Simulation summary

Compound, Method, Remark, Result
"Ge with 10% Si, doped with 10^20 cm⁻³ Ga, grown at 800 °C", VASP (PBEsol), -, log10 of the p-type carrier density in 1/cm³ 20.00; log₁₀(solubility/cm⁻³) 20.87; dopant supersaturation -0.582 eV
"GaAs–AlAs mixed crystal with 43% AlAs and Zn impurities at a density of 10^18.4 cm⁻³ (growth conditions: 900 °C, anion share 0.55)", our DFT code (r²SCAN), -, log10 of the p-type carrier density in 1/cm³ 18.18; acceptor ionization energy EA 0.0488 eV; dopant supersaturation -0.974 eV
"Si with 30% Ge, doped with 10^20 cm⁻³ Ga, grown at 900 °C with 10^0 bar of hydrogen, annealed at 725 °C", VASP (PBEsol with hybrid band edges), -, log10 of the p-type carrier density in 1/cm³ 20.00; log₁₀(solubility/cm⁻³) 19.95; dopant supersaturation 0.0254 eV
"CdTe–MgTe mixed crystal with 8% MgTe and Li impurities at a density of 10^17 cm⁻³ (growth conditions: 1000 °C, anion share 0.65)", VASP (PBEsol), -, log10 of the p-type carrier density in 1/cm³ 17.96; acceptor ionization energy EA 0.0624 eV; log₁₀(solubility/cm⁻³) 21.42; dopant supersaturation -1.10 eV
"tin-doped GaSb with a dopant concentration of 10^19.45 cm⁻³, annealed at 450 °C after growth at 700 °C, an anion share of 0 and a hydrogen partial pressure of 10^−1 bar", VASP (PBEsol), -, log10 of the p-type carrier density in 1/cm³ 19.95; compensating charge density (log10 of the value in cm⁻³) 16.55; log₁₀(solubility/cm⁻³) 20.72; dopant supersaturation -0.459 eV
"beryllium-doped GaAs with a dopant concentration of 10^18.3 cm⁻³, annealed at 575 °C after growth at 575 °C, an anion share of 0.5 and a hydrogen partial pressure of 10^−0.5 bar", HSE (33% exact exchange) defect energies in mass action, -, log10 of the p-type carrier density in 1/cm³ 18.30; log₁₀(solubility/cm⁻³) 19.47; dopant supersaturation -0.402 eV
"WS2 with 20% MoS2, doped with 10^20.55 cm⁻³ Ta, grown at 1100 °C with anion share 0.7", HSE06 defect energies with mass action, -, log10 of the p-type carrier density in 1/cm³ 20.55; dopant supersaturation -0.151 eV
"3C-SiC:Al ([Al] = 10^18.9 cm⁻³, growth temperature 1800 °C, anion share 0.8)", our DFT code (r²SCAN), -, log10 of the p-type carrier density in 1/cm³ 18.75; log₁₀(solubility/cm⁻³) 20.30; dopant supersaturation -0.858 eV
"CuI containing 10^16 S atoms/cm³, grown at 350 °C and anion richness 0.65 (0 = anion-poor, 1 = anion-rich)", VASP (PBEsol with hybrid band edges), -, log10 of the p-type carrier density in 1/cm³ 19.00; log₁₀(solubility/cm⁻³) 18.06; dopant supersaturation -0.129 eV
"ZnTe containing 10^19.3 P atoms/cm³, grown at 1000 °C and anion richness 0.33 (0 = anion-poor, 1 = anion-rich)", our DFT code (r²SCAN), -, log10 of the p-type carrier density in 1/cm³ 19.30; acceptor ionization energy EA 0.0447 eV; compensating charge density (log10 of the value in cm⁻³) 13.63; dopant supersaturation -0.565 eV
"ZnTe–CdTe mixed crystal with 10% CdTe and P impurities at a density of 10^18.8 cm⁻³ (growth conditions: 1000 °C, anion share 0.1)", VASP (PBEsol with hybrid band edges), -, log10 of the p-type carrier density in 1/cm³ 18.77; compensating charge density (log10 of the value in cm⁻³) 17.66; dopant supersaturation -0.317 eV
"GaSb containing 10^19.72 Be atoms/cm³, grown at 700 °C and anion richness 1 (0 = anion-poor, 1 = anion-rich)", VASP (PBEsol), -, log10 of the p-type carrier density in 1/cm³ 19.73; compensating charge density (log10 of the value in cm⁻³) 15.5; log₁₀(solubility/cm⁻³) 20.56; dopant supersaturation -0.478 eV
"GaAs–AlAs alloy (45% AlAs) doped with Mg to 10^18.6 cm⁻³, grown at 700 °C, anion share 1 and a hydrogen partial pressure of 10^−1 bar, with a post-growth anneal at 450 °C", VASP (PBEsol with hybrid band edges), -, log10 of the p-type carrier density in 1/cm³ 18.31; log₁₀(solubility/cm⁻³) 18.26; dopant supersaturation 0.119 eV
"ZnTe containing 10^17 P atoms/cm³, grown at 700 °C and anion richness 0.5 (0 = anion-poor, 1 = anion-rich)", VASP (PBEsol), -, log10 of the p-type carrier density in 1/cm³ 17.99; dopant supersaturation -0.815 eV
"GaP containing 10^18.95 Be atoms/cm³, grown at 1000 °C and anion richness 0 (0 = anion-poor, 1 = anion-rich)", our DFT code (r²SCAN), -, log10 of the p-type carrier density in 1/cm³ 18.95; acceptor ionization energy EA 0.0392 eV; compensating charge density (log10 of the value in cm⁻³) 13.76; dopant supersaturation -0.341 eV
"boron-doped silicon with a dopant concentration of 10^18.8 cm⁻³, grown at 720 °C under a hydrogen partial pressure of 10^0 bar", VASP (PBEsol with hybrid band edges), -, log10 of the p-type carrier density in 1/cm³ 18.80; compensating charge density (log10 of the value in cm⁻³) 13.13; log₁₀(solubility/cm⁻³) 18.83; dopant supersaturation -0.0125 eV
"WSe2 containing 10^19 Nb atoms/cm³, grown at 1100 °C and anion richness 0.75 (0 = anion-poor, 1 = anion-rich)", VASP (PBEsol with hybrid band edges), -, log10 of the p-type carrier density in 1/cm³ 18.17; log₁₀(solubility/cm⁻³) 20.85; dopant supersaturation -1.07 eV
"SnS containing 10^18.72 Tl atoms/cm³, grown at 400 °C and anion richness 1 (0 = anion-poor, 1 = anion-rich)", HSE (33% exact exchange) defect energies in mass action, -, log10 of the p-type carrier density in 1/cm³ 18.86; compensating charge density (log10 of the value in cm⁻³) 13.65; dopant supersaturation -0.163 eV
Ga-doped (10^19.95 cm⁻³) GeSi with x_Si = 37% and a growth temperature of 800 °C, VASP (PBEsol with hybrid band edges), -, log10 of the p-type carrier density in 1/cm³ 19.95; log₁₀(solubility/cm⁻³) 20.25; dopant supersaturation -0.153 eV
"tantalum-doped WS2 with a dopant concentration of 10^19.3 cm⁻³, annealed at 425 °C after growth at 600 °C, an anion share of 0.3 and a hydrogen partial pressure of 10^−3.5 bar", HSE06 defect energies in mass action, "hydrogen from H2 or its compound with the anion, whichever gives it the lower chemical potential", log10 of the p-type carrier density in 1/cm³ 18.05; dopant supersaturation -0.542 eV
"MoS2 with 5% WS2, doped with 10^20.6 cm⁻³ Nb and 10^16.3 cm⁻³ O, grown at 1100 °C with anion share 0.75 and 10^−4 bar of hydrogen, annealed at 675 °C", our DFT code (r²SCAN), "hydrogen from H2 or its compound with the anion, whichever gives it the lower chemical potential", log10 of the p-type carrier density in 1/cm³ 20.60; log₁₀(solubility/cm⁻³) 20.85; dopant supersaturation -0.187 eV
"MoS2 containing 10^19 Nb atoms/cm³, grown at 1100 °C and anion richness 0.85 (0 = anion-poor, 1 = anion-rich)", our DFT code (r²SCAN), -, log10 of the p-type carrier density in 1/cm³ 18.46; acceptor ionization energy EA 0.0980 eV; log₁₀(solubility/cm⁻³) 20.89; dopant supersaturation -1.11 eV
"cadmium-doped GaSe with a dopant concentration of 10^17.7 cm⁻³, annealed at 575 °C after growth at 900 °C, an anion share of 1 and a hydrogen partial pressure of 10^−2 bar", VASP (PBEsol with hybrid band edges), -, log10 of the p-type carrier density in 1/cm³ 16.43; acceptor ionization energy EA 0.177 eV; log₁₀(solubility/cm⁻³) 17.95; dopant supersaturation -0.107 eV
"MoTe2 containing 10^18.4 Sb atoms/cm³, grown at 650 °C and anion richness 0.3 (0 = anion-poor, 1 = anion-rich)", HSE06 defect energies with mass action, -, log10 of the p-type carrier density in 1/cm³ 17.47; dopant supersaturation -0.139 eV
"AlSb containing 10^19.95 Zn atoms/cm³, grown at 900 °C and anion richness 0.6 (0 = anion-poor, 1 = anion-rich)", HSE (33% exact exchange) defect energies in mass action, -, log10 of the p-type carrier density in 1/cm³ 19.95; dopant supersaturation -0.188 eV
"zinc-doped GaSb with a dopant concentration of 10^20.25 cm⁻³, annealed at 450 °C after growth at 700 °C, an anion share of 0.58 and a hydrogen partial pressure of 10^−1 bar", our DFT code (r²SCAN), -, log10 of the p-type carrier density in 1/cm³ 20.25; log₁₀(solubility/cm⁻³) 20.76; dopant supersaturation -0.400 eV
"WS2–MoS2 alloy (25% MoS2) doped with Ta to 10^20.62 cm⁻³, grown at 800 °C, anion share 1 and a hydrogen partial pressure of 10^−4 bar, with a post-growth anneal at 675 °C", our DFT code (r²SCAN), "hydrogen from H2 or its compound with the anion, whichever gives it the lower chemical potential", log10 of the p-type carrier density in 1/cm³ 20.62; dopant supersaturation 0.164 eV
"MoS2–WS2 alloy (30% WS2) doped with Nb to 10^20.7 cm⁻³, grown at 800 °C, anion share 0.75 and a hydrogen partial pressure of 10^−4 bar, with a post-growth anneal at 675 °C", our DFT code (r²SCAN), "hydrogen from H2 or its compound with the anion, whichever gives it the lower chemical potential", log10 of the p-type carrier density in 1/cm³ 20.70; acceptor ionization energy EA 0.102 eV; dopant supersaturation 0.0355 eV
"GaSb with 40% AlSb, doped with 10^19.5 cm⁻³ Ge, grown at 450 °C with anion share 0.5 and 10^−3 bar of hydrogen, annealed at 350 °C", VASP (PBEsol with hybrid band edges), -, log10 of the p-type carrier density in 1/cm³ 19.09; acceptor ionization energy EA 0.0187 eV; log₁₀(solubility/cm⁻³) 19.42; dopant supersaturation 0.0139 eV
"Si, doped with 10^19.63 cm⁻³ Ga, grown at 900 °C", VASP (PBEsol), -, log10 of the p-type carrier density in 1/cm³ 19.63; acceptor ionization energy EA 0.0362 eV; dopant supersaturation -0.0739 eV
"GaAs with 8% GaSb, doped with 10^19.35 cm⁻³ Zn, grown at 500 °C with anion share 0.6 and 10^−1 bar of hydrogen, annealed at 400 °C", HSE (33% exact exchange) defect energies with PBEsol corrections in mass action, -, log10 of the p-type carrier density in 1/cm³ 19.35; compensating charge density (log10 of the value in cm⁻³) 14.78
"BAs containing 10^19.7 Be atoms/cm³, grown at 850 °C and anion richness 0.6 (0 = anion-poor, 1 = anion-rich)", "HSE (25% exact exchange, 33% in cubic BN) defect energies in mass action", -, log10 of the p-type carrier density in 1/cm³ 19.70; compensating charge density (log10 of the value in cm⁻³) 12.59; dopant supersaturation 0.379 eV